First-principles data

Be4Se3S [P63mc]; HSE; unit-cell volume 261.6 Å³; number of atoms in the cell 16; volume per atom 16.35 Å³
SrRuO4 [P-6]; r²SCAN; unit-cell volume (Z = 1) 99.48 Å³
Mg2MnGaN4 [Pmn21]; HSE; unit-cell volume 185.9 Å³; number of atoms in the cell 16
HfTiB2 [P21/m]; r²SCAN; unit-cell volume 94.48 Å³; number of formula units Z 2
Cs2Co4Se3S [Amm2]; SevenNet-l3i5 (machine-learned potential); unit-cell volume 442.9 Å³; number of formula units Z 2; volume per atom 22.14 Å³
B2 PrZn; r²SCAN; unit-cell volume (2 atoms) 50.70 Å³
ZrRe24Ga4 [I-43m]; r²SCAN; unit-cell volume 881.0 Å³; number of atoms in the cell 58
PdCrS4 [P2/m]; r²SCAN+rVV10; unit-cell volume 104.6 Å³; number of formula units Z 1
Ce2TeH4 [R-3m]; r²SCAN; unit-cell volume (hexagonal axes, Z = 3) 332.3 Å³
MgV2O6 [R-3]; r²SCAN; unit-cell volume (hexagonal axes, 27 atoms) 321.6 Å³
Co2AlSi [Fm-3m]; r²SCAN; unit-cell volume 172.8 Å³; number of atoms in the cell 16; volume per atom 10.80 Å³
PtPdAuGa [P4mm]; r²SCAN; unit-cell volume (Z = 1) 61.42 Å³; volume per atom 15.36 Å³